Computed values

Within DFT-r2SCAN, Ni<sub>4</sub>CuAl (No. 2) is found to have a formation energy relative to the convex hull of 82 meV/atom, an energy of cohesion of 4.55 eV/atom, a D(E<sub>F</sub>) of 0.80 per eV per atom, a band-structure Sommerfeld coefficient γ<sub>band</sub> of 11.28 mJ/(mol K²) and a crystallographic density D<sub>x</sub> of 8.18 g/cm³.